r2SCAN meta-GGA run on K₂GeO₂F₂ (space group No. 139) finished: unit-cell volume (Z = 2) = 187.3 Å³
r2SCAN meta-GGA run on LuPb₂AsO₆ (space group No. 123) finished: cell volume (Z = 1) = 135.1 Å³, volume per atom = 13.51 Å³
PET-OMat-S (machine-learned potential) run on Hf₃Sn (space group No. 221) finished: unit cell volume = 86.90 Å³, number of atoms in the cell = 4, volume per atom = 21.72 Å³
r2SCAN meta-GGA run on Re₁₀Ga₁₁Si₉ (space group No. 75) finished: conventional cell volume = 410.1 Å³, number of formula units Z = 1
GGA-PBEsol run on Hg₃Zn₃S₄Te₂ (space group No. 8) finished: volume of the conventional unit cell (Z = 2) = 599.5 Å³
LDA+SOC run on MoSi2-type Ti2Zn (space group I4/mmm) finished: conventional cell volume (6 atoms) = 90.73 Å³, volume per atom = 15.12 Å³
PET-OMat-S (machine-learned potential) run on LiNbO3-type lithium tantalate finished: unit cell volume (hexagonal axes) = 324.7 Å³, number of formula units Z = 6
r²SCAN+rVV10 run on Sr₅As₃Cl (space group No. 193) finished: unit cell volume (18 atoms) = 515.3 Å³
r²SCAN+rVV10 run on TiSnWO7 (space group P21/c) finished: volume of the conventional unit cell = 459.2 Å³, number of formula units Z = 4, volume per atom = 11.48 Å³
MACE-MPA-0 (machine-learned potential) run on HoOs₂Ge₂ (space group No. 139) finished: volume of the unit cell = 180.3 Å³, number of formula units Z = 2
SG4 run on Mg₃GeO (space group No. 74) (remark: doubtful) finished: volume of the conventional unit cell (20 atoms) = 296.5 Å³, volume per atom = 14.82 Å³
SevenNet-l3i5 (machine-learned potential) run on Sn₄Pb₂S₃Te₃ (space group No. 10) finished: unit cell volume = 361.2 Å³, number of atoms in the cell = 12